First-principles data

At the rev-vdW-DF2 level, tetragonal SrGeCl$_4$ [P4/nmm] shows a volume of the unit cell (12 atoms) of 301.5 Å³.
At the r2SCAN level, Na2YRu4P4 [I4/mmm] shows a volume of the unit cell (22 atoms) of 370.3 Å³ and a volume per atom of 16.83 Å³.